[HSE06] rhombohedral BaSrNCl (R3m, no. 160): calculated lowest direct bandgap = 2.46 eV
[r2SCANh] Ca2BiCl (R-3m): calculated lowest direct bandgap = 1.30 eV, ρ_calc = 4.34 g/cm³
[PBE0] Rb2LiFeO4 (Cmc21): calculated lowest direct bandgap = 3.11 eV, ρ_calc = 3.71 g/cm³
[HSE06] CuSe3Br (Pmna): calculated lowest direct bandgap = 1.97 eV
[r2SCAN+U+rVV10] trigonal CoIBr (P3m1, no. 156): calculated lowest direct bandgap = 1.89 eV
[HSE06] tetragonal Tl₂FeBrF₄ (P4/mmm, no. 123): calculated lowest direct bandgap = 2.86 eV
[r2SCAN+rVV10] orthorhombic Na₂PdP₂O₇ (Imm2, no. 44): calculated lowest direct bandgap = 2.16 eV
[HSE06] BaZn2P2 (Pnma): calculated lowest direct bandgap = 1.00 eV, ρ_calc = 5.13 g/cm³, energy above the convex hull of competing phases = -110 meV per atom
[HSE06] orthorhombic NaInSn₂ (P2₁2₁2₁, no. 19): calculated lowest direct bandgap = 0.75 eV, calculated Eg^SOC = 0.40 eV
[HSE06] rhombohedral SbAsTe₃ (R3m, no. 160): calculated lowest direct bandgap = 0.51 eV
[PBE] rhombohedral CoFeSc₂O₆ (R3, no. 146): calculated lowest direct bandgap = 0.52 eV
[r2SCAN+D4] triclinic SOCl₃ (P1, no. 1): calculated lowest direct bandgap = 2.98 eV
[HSE06] tetragonal KNaSnTe₅ (I4/mcm, no. 140): calculated lowest direct bandgap = 1.06 eV
[HSE06] Hg3AsSe4Br (P63mc): calculated lowest direct bandgap = 2.19 eV
[HSEsol] tetragonal NaAgSnSe₂ (P4/nmm, no. 129): calculated lowest direct bandgap = 0.66 eV, ρ_calc = 5.80 g/cm³, energy above the convex hull of competing phases = 29 meV per atom
[r2SCAN] tetragonal Li₄Ta₂O₇ (I4/mmm, no. 139): calculated lowest direct bandgap = 3.77 eV